[PBEsol, at the ground state's structure] pyrochlore lanthanum hafnium oxide in Fd-3m: predicted Ce³⁺ 5d level position below the host CBM = 0.56 eV
[PBEsol, at the ground state's structure] Ag1 C2 La1 O6 in C2/c: predicted Ce³⁺ 5d level position below the host CBM = 0.22 eV